First-principles data

Boltzmann equation in the hybrid HSE06, with Mg's mass set to 63.5 run on Cu2MgP2O8 (P-1), temperature: 300, mass of: Mg, mass: 63.5 (remark: without scattering by spins) finished: average lattice thermal conductivity at room temperature from the Boltzmann transport equation (HSE06, mass of one element changed) = 2.54 W/mK, lattice thermal conductivity along the most conductive direction at room temperature from the Boltzmann transport equation (HSE06, atomic mass of one element changed) = 3.72 W/mK, lattice thermal conductivity along the least conductive direction at room temperature (BTE, HSE06, atomic mass of one element changed) = 1.55 W/mK, HSE06 BTE anisotropy factor of κ_lat (max/min over directions) at room temperature with the mass of one atomic species changed = 2.40, average κ_L without isotope scattering at room temperature (HSE06 BTE, one element's mass modified) = 2.55 W/mK, κ_L along a at room temperature (HSE06 BTE, one element's mass changed) = 3.35 W/mK